Calculated properties

Ta$_{4}$GeAs$_{3}$ in P-6m2 by r²SCAN → B$_{0}$ 176 GPa
kesterite ZnCu$_{2}$SiTe$_{4}$ by r2SCAN+rVV10 → modulus of elasticity in shear 28 GPa, E 73 GPa
ordered Sr$_{1.5}$Ca$_{0.5}$MnO$_{4}$ in P4mm by r2SCAN+U → largest atomic magnetic moment 2.53 μ_B, magnetization 0.00 T, energy gain of the FM state over the most stable alternative spin configuration -59 meV per magnetic atom
Al$_{3}$NiScLi in Cmcm by GGA-PBE → theoretical density 3.19 g cm⁻³, ΔE vs. competing phases 81 meV atom⁻¹, energy of cohesion 3.89 eV atom⁻¹, N(E$_{F}$) 0.41 per eV per atom
Mg$_{2}$BaSb$_{2}$ in P-3m1, at 4.5 GPa by AM05 → electron effective mass 0.31 m_e
Ca2BN2F in Pnma by r²SCAN → theoretical density 2.76 g cm⁻³, energy of cohesion 5.57 eV atom⁻¹; vs measured: density = 2.745 g/cm³ (orthorhombic, from X-ray cell)
TiPtO$_{4}$ in I4$_{1}$md by GGA-PBEsol → net spin moment 0.00 μB/atom
cadmium metaarsenate in P-31m, +0.75% uniaxial strain along [0001] by LDA → energy difference ΔE with respect to the unstrained lattice 0.289 meV atom⁻¹, uniaxial stress (+ tensile, − compressive) 1.133 GPa